DFT results

Crystal; Symmetry; Method; Result
Pt3AuAl8; Pm-3m; PET-MAD-S 1.6 (machine-learned potential); unit cell volume (Z = 1) 209.1 Å³
Ag2HgGeTe4; I-42m; BEEF-vdW; "unit cell volume 551.0 Å³; number of formula units Z 2"
GaAlInB5N8; Pm; DFT (PBEsol); "unit cell volume (16 atoms) 131.4 Å³; volume per atom 8.210 Å³"
MoFeB2; Pnma; PET-OMat-S (machine-learned potential); "unit cell volume (Z = 4) 147.5 Å³; volume per atom 9.218 Å³"
CeZr7O16; P-42m; r2SCAN meta-GGA; "unit cell volume 354.7 Å³; number of atoms in the cell 24"
LaSn2Pb; P4/mmm; PET-OMAD-S (machine-learned potential); "unit cell volume 110.4 Å³; number of formula units Z 1"
fluorite-type scandium dihydride; -; r2SCAN meta-GGA; "unit cell volume 108.0 Å³; number of atoms in the cell 12"
In4AlGaN4Sb2; P1; DFT (PBEsol); "unit cell volume 217.5 Å³; number of formula units Z 1; volume per atom 18.12 Å³"
KNaLiAs; R3m; OFR2; unit cell volume (hexagonal axes, 12 atoms) 327.8 Å³
K2CdGeS4; I-42m; r2SCAN meta-GGA; "unit cell volume 394.6 Å³; number of formula units Z 2"
half-Heusler titanium cobalt antimonide; -; PET-OMat-S (machine-learned potential); "unit cell volume 204.5 Å³; number of formula units Z 4"
Y4Al3N7; R3m; HISS; "unit cell volume (hexagonal axes) 491.1 Å³; number of atoms in the cell 42"
MgSc2Hf; Cmmm; HSE06 hybrid DFT; unit cell volume (8 atoms) 189.1 Å³
rock-salt InP; Fm-3m; PET-MAD-S 1.6 (machine-learned potential); "unit cell volume 165.7 Å³; number of atoms in the cell 8"
SnGeSi8; Imm2; HSE06 hybrid DFT; "unit cell volume 431.1 Å³; number of formula units Z 2; volume per atom 21.55 Å³"
SnBiSbTe4; R3m; rev-vdW-DF2; "unit cell volume (hexagonal axes) 701.0 Å³; number of formula units Z 3; volume per atom 33.38 Å³"